Computed values

Calculations on InMg₂B₂ in P6₃/mmc (spin-orbit: if heavy) with r2SCAN yield a phonon-limited resistivity at 300 K along the best direction of 8.35 μΩ cm, a ratio of the highest to the lowest resistivity by direction of 2.93, a phonon-limited resistivity at 77 K by Ziman's formula in r2SCAN, with any correction for spin-orbit coupling of 1.84 μΩ cm, a rise of the phonon-limited resistivity with temperature at 300 K in r2SCAN, with any correction for spin-orbit coupling of 0.389 % per K, a Drude lifetime of the electrons at 300 K in r2SCAN, with any correction for spin-orbit coupling of 12.9 fs and a plasma energy in r2SCAN, with any correction for spin-orbit coupling of 5.96 eV.
With r2SCAN, we obtain for Zr₂N in P4₂/mnm (spin-orbit: if heavy) a phonon-limited resistivity at 300 K along the best direction of 15.55 μΩ cm, a ratio of the highest to the lowest resistivity by direction of 2.81, a phonon-limited resistivity at 77 K by Ziman's formula in r2SCAN, with any correction for spin-orbit coupling of 2.68 μΩ cm, a rise of the phonon-limited resistivity with temperature at 300 K in r2SCAN, with any correction for spin-orbit coupling of 0.420 % per K, a Drude lifetime of the electrons at 300 K in r2SCAN, with any correction for spin-orbit coupling of 11.3 fs and a plasma energy in r2SCAN, with any correction for spin-orbit coupling of 3.98 eV.